First-principles data

formula, space group, system, theory, net moment change [μ_B]
bixbyite-type Fe2O3, -, "neutral oxygen vacancy, O-rich", r²SCAN+U, 0.0
Ba3GeO5, "I4/mcm, no. 140", "neutral germanium vacancy, Ge-rich", r²SCAN, 0.0
Ni(VO)2(PO4)2·4H2O, "I4/m, no. 87", "neutral hydrogen vacancy, H-rich", r²SCAN+U, -1